First-principles data

Q: What does r2SCAN give for Cr1 Ni14 W1 (space group P4/mmm)?
A: The total magnetic moment is 2.68 μB per formula unit.

Task: estimate the r2SCAN+rVV10 result for Al1 Pt1 Zr1 (space group P-62m).
Answer: total magnetic moment 0.00 μB per formula unit

Q: What does r2SCAN+rVV10 give for Bi1 Br1 Hg3 S3 Se1 (space group P6_3mc)?
A: The total magnetic moment is 0.00 μB per formula unit.

Q: What does r2SCAN+rVV10 give for Cs1 Ge1 K1 S2 (space group C2/m)?
A: The total magnetic moment is 0.00 μB per formula unit.